Computed values

| Compound | Symmetry | System | Method | Remark | Result |
|---|---|---|---|---|---|
| Ba3In2O6 | I4/mmm | - | LAK | - | computed minimum vertical band gap 1.995 eV |
| Ti2Fe2RuIrGa2 | P-4m2 | - | r²SCAN | - | total spin magnetic moment with spin-orbit coupling 0.55 μB per formula unit |
| film of Mg2Y on β-Ga2O3 (100) | - | - | r2SCAN with HSE06 band edges | this method failed its lab check | n-SBH -0.01 eV; p-SBH 4.20 eV |
| LiTa3O8 | C2/c | - | r²SCAN | - | shear modulus of elasticity 69.2 GPa; tensile modulus 174 GPa; Poisson coefficient 0.26; crystal density 8.19 g/cm3; modulus of hydrostatic compression 119 GPa; universal anisotropy index A^U 0.12 |
| CaLu2O4 | Cmcm | - | r2SCAN shifted to the HSE06 gap | - | direct absorption edge (α = 1 μm⁻¹) 5.31 eV; computed absorption onset relative to the band gap 0.56 eV; direct absorption edge (α = 10 μm⁻¹) 5.80 eV; 589 nm absorption coefficient due to k-conserving transitions 0.00 per μm; theoretical maximum power conversion efficiency of a 0.5 μm thick solar cell from direct absorption 0.0 % |
| C9H12N2O2S | P2_1 | - | r2SCAN+rVV10 shifted to the HSE06 gap | - | direct absorption edge (α = 1 μm⁻¹) 5.36 eV; computed absorption onset relative to the band gap 0.16 eV; direct absorption edge (α = 10 μm⁻¹) 5.44 eV; 589 nm absorption coefficient due to k-conserving transitions 0.00 per μm; theoretical maximum power conversion efficiency of a 0.5 μm thick solar cell from direct absorption 0.0 % |
| BaTeS3 | Pnma | Dy on Te's site, in the growth that favours it most | r2SCAN+rVV10 with HSE06 band edges | further charges may be stable | formation energy ΔE_f with the Fermi level at the center of the bandgap 1.54 eV |
| AuGeP | C2 | - | r²SCAN | - | maximum thickness-shear electromechanical coupling coefficient k² 0.4 %; maximum e_31,f 0.30 C m⁻²; (e_31,f²/ε)_max 0.4 GPa |
| SnSe5 | C2/m | - | AMSET without the carriers' screening of phonons (r2SCAN's bands fitted to HSE06's, with spin-orbit coupling) | - | Fröhlich scattering fraction for electrons in the impurity-free crystal at 900 K 94 %; n-type power factor anisotropy at 900 K (AMSET, best-axis peak over worst-axis value at the same doping) 21.5; (S²σ)_max along the best-performing axis (n-type, T = 900 K, AMSET) 31.2 μW/(cm K²); AMSET n-type conductivity at 900 K for n = 10¹⁹ cm⁻³ 25 S/cm; electron mobility at n = 10¹⁹ cm⁻³ and 900 K (AMSET) 15 cm²/Vs |
| Tb2SbO2 | I4/mmm | - | r²SCAN | 4f moments left out | magnetic moment 0.00 Bohr magnetons per atom |
| SrCu2Sn2(100) slab | C2/m | terminated by a half-occupied layer of Sr, with Sn beneath | r²SCAN | - | outward displacement of the outermost Sr atoms relative to the slab centre -0.38 Å |
| CdAlI4 | P-1 | - | HSE06 | - | computed direct band gap 3.37 eV; computed fundamental gap including spin–orbit effects 3.14 eV; computed minimum direct band gap with spin-orbit coupling 3.27 eV |
| CsCuPS4 | I4/mcm | - | HSE06 | - | largest unsigned sphere-projected magnetic moment among copper sites 0.46 μ_B |
| Mn3FeS6 | R-3 | - | r²SCAN | - | bulk elastic modulus 55 GPa |
| Mn2ZnAl | P4/mmm | - | r²SCAN | - | bulk elastic modulus 86 GPa |
| Sr4ZrN4 | P-1 | - | HSE06 + spin-orbit coupling | - | S (undoped, 900 K) -834 uV/K |